| crystal | space group | method | λ | electron mean free path (EMFP) at 300 K [nm] |
|---|---|---|---|---|
| NbAu | Pmma | r²SCAN | 0.427 | 5.496 |
| Sc2Si3 | Fdd2 | PBEsol | 0.356 | 5.463 |